Simulation summary

IrV (space group #65) was studied in DFT (r2SCAN), where its states at Fermi level with spin-orbit coupling equals 0.58 per eV per atom and its cohesive energy with spin-orbit coupling equals 6.09 eV/atom.

Au4PdZr (space group #12) was studied in DFT (r2SCAN), where its states at Fermi level with spin-orbit coupling equals 0.32 per eV per atom.

Within DFT (r2SCAN), In2TaTi3 (space group #123) is found to have a states at Fermi level with spin-orbit coupling of 0.45 per eV per atom.

Within r²SCAN+U+rVV10, VHgSbI6 (space group #149) is found to have a states at Fermi level with spin-orbit coupling of 0.42 per eV per atom.

Within DFT (r2SCAN), Mg6RhSn2 (space group P-62m) is found to have a states at Fermi level with spin-orbit coupling of 0.37 per eV per atom.

Tl4K3I8 (space group #12) was studied in r²SCAN+rVV10, where its states at Fermi level with spin-orbit coupling equals 0.16 per eV per atom.

Within DFT (r2SCAN), Zn4Au2Ca3 (space group #12) is found to have a states at Fermi level with spin-orbit coupling of 0.54 per eV per atom.

thorium monophosphide (ThP) (space group #225) was studied in DFT (r2SCAN), where its states at Fermi level with spin-orbit coupling equals 0.59 per eV per atom.

Sn3InTl3S8 (space group #166) was studied in r²SCAN+rVV10, where its states at Fermi level with spin-orbit coupling equals 0.52 per eV per atom.

IrMnSrP2 (space group #119) was studied in DFT (r2SCAN), where its states at Fermi level with spin-orbit coupling equals 0.28 per eV per atom.

V4SnC2S (space group P-6m2) was studied in DFT (r2SCAN), where its states at Fermi level with spin-orbit coupling equals 0.51 per eV per atom.

FeNi4Pt3 (space group Immm) was studied in DFT (r2SCAN), where its states at Fermi level with spin-orbit coupling equals 0.82 per eV per atom and its cohesive energy with spin-orbit coupling equals 4.96 eV/atom.

Within DFT (r2SCAN), MnNi15Sb4 (space group P4/mmm) is found to have a states at Fermi level with spin-orbit coupling of 0.70 per eV per atom.

Within DFT (r2SCAN), SnAgCu (space group #216) is found to have a states at Fermi level with spin-orbit coupling of 0.34 per eV per atom.

SnAl2Au2 (space group #194) was studied in DFT (r2SCAN), where its states at Fermi level with spin-orbit coupling equals 0.24 per eV per atom.

Within DFT (r2SCAN), Sn2PdSr (space group #63) is found to have a states at Fermi level with spin-orbit coupling of 0.32 per eV per atom.